Compound	Symmetry	System	Method	Remark	Result	experiment
glassy B-H-N (30 at.% H and 26 at.% N, balance B, mass density 2.040 g cm⁻³)	-	-	DFT (r2SCAN)	a learned potential made the glass	static dielectric constant 6.409	-
Cu2 Si3 Y3	Cmcm	-	DFT (r2SCAN)	-	formation energy -0.72 eV per atom	-
Ir1 Pd2 Sr8	C2/m	-	r2SCAN+rVV10	-	volume 41.4 Å³ per atom	-
F2 Rb1 Tl1	Pmc2_1	-	DFT (r2SCAN)	-	field gradient Vzz (Rb) -0.77 ×10²¹ V/m²; field gradient's asymmetry (Rb) 0.11; quadrupole coupling size (Rb) 2.50 MHz; highest NQR line (Rb) 1.25 MHz; field gradient Vzz (Tl) -11.2 ×10²¹ V/m²; field gradient's asymmetry (Tl) 0.04	-
Al2 Ti2 W1	P4/mbm	-	rev-vdW-DF2	doubtful: it includes the strain energy of another functional's geometry	formation energy -0.15 eV per atom	-
Ca3 Co4 O9	P1	-	r2SCAN+U shifted to the HSE06 gap	-	refractive index at 589 nm (at 28° from b) 2.10; refractive index at 589 nm (at 33° from c) 2.11; refractive index at 589 nm (at 13° from a) 2.19	-
ordered Hf0.5Zr0.5O2	Pc	substitutional tungsten on the hafnium site neighboring substitutional silicon on the hafnium site, an ordered alloy	hybrid DFT (HSE06)	some electrons of Si_Hf–W_Hf(-6) may be the host's own; Si_Hf–W_Hf(-6) may not be converged; the host may rearrange around Si_Hf–W_Hf(-6)	net spin moment (charge -6) 0 μB	-
YAgF4	P4/mmm	electrons	r2SCAN+SOC	-	Seebeck coefficient at 900 K (doping 1e+18 per cm³) -566 μV/K; Seebeck coefficient at 900 K (doping 1e+19 per cm³) -369 μV/K; Seebeck coefficient at 900 K (doping 1e+20 per cm³) -182 μV/K	-
ordered Rb0.5K0.5CoSe2	C2	-	r2SCAN+rVV10	-	volume 26.9 Å³ per atom	-
Zr2MoIr	Fm-3m	-	DFT (r2SCAN)	-	elastic constant (C11) 337 GPa; elastic constant (C12) 112 GPa; elastic constant (C44) 64.0 GPa	-
Na1 O12 Pb3 Sn1 V3 (0001)	P-3	-	DFT (r2SCAN)	-	surface energy 0.26 J/m²	-
La2AgGa3Al4	P-4m2	-	DFT (r2SCAN)	-	wavelength (dip in reflectance) 460 nm; reflectance (dip in reflectance) 57 %	-
NH4FePO4·H2O	Pc	-	r2SCAN+U+rVV10	-	Neel temperature 11 K; mean field temperature 45 K; Curie Weiss temperature -51 K; magnon bandwidth 6.2 meV; fastest magnon speed 3.5 km/s; slowest magnon speed 0.07 km/s	NH4FePO4(H2O) (Pmn21): Néel temperature = 26 K, Curie-Weiss temperature = -65 K
Au1 Pt5 Y6	Cmmm	-	DFT (r2SCAN)	-	mean Bader charge (Y) 1.75 e; mean Bader charge (Pt) -1.81 e; mean Bader charge (Au) -1.48 e	-
S2 Sn1 Zn1	Pmmm	-	DFT-PBEsol	-	density of states within about 0.4 eV of the Fermi level 0.140 states/eV per atom	-
TaGa2	Pnma	-	Ziman's formula (on r2SCAN's electron-phonon coupling, with PBEsol's spin-orbit correction)	-	rise of the phonon-limited resistivity with temperature at 300 K in r2SCAN, with any correction for spin-orbit coupling 0.357 % per K	-
Cs1 Te2 Y1	R-3m	-	r2SCAN+rVV10	-	bulk over shear modulus 1.70; longitudinal sound speed 3.30 km/s; transverse sound speed 1.89 km/s; mean sound speed 2.10 km/s; Debye temperature 185 K; minimum lattice thermal conductivity 0.34 W/(m K)	-
Hf15 Mo1 O56 Y16	R-3m	-	hybrid DFT (HSE06)	-	theoretical band gap 2.13 eV	-
Ba2 Se3 Y1	C2/m	-	r2SCAN+rVV10	-	highest phonon frequency 175 cm-1; mean phonon frequency 116 cm-1; Debye temperature of the mean phonon frequency 222 K; widest phonon gap 0 cm-1; zero point energy 21.5 meV/atom; isochoric specific heat at 298 K 0.242 J/(g K)	-
Ba4Nb2O9	P-3m1	holes	HSE06+SOC	-	Seebeck coefficient at 900 K (doping 1e+18 per cm³) 846 μV/K; Seebeck coefficient at 900 K (doping 1e+19 per cm³) 647 μV/K; Seebeck coefficient at 900 K (doping 1e+20 per cm³) 449 μV/K; Seebeck coefficient at 900 K (doping 1e+21 per cm³) 252 μV/K	-
H6 Li1 Na2 Rh1	Fm-3m	-	hybrid DFT (HSE06)	-	theoretical band gap 4.37 eV	-
Al3 Ir1 Rh2	P4/mmm	-	MS-PBEl	-	density of states within about 0.2 eV of the Fermi level 0.253 states/eV per atom	-
Au1 Ga1 Se2	Ibam	-	sX-LDA	doubtful	hole mass (harmonic mean over directions) 0.289 m_e	-
Cs2SnI6	Fm-3m	on the r2SCAN+rVV10 structure	LC-ωPBE	-	theoretical least direct gap 5.20 eV	-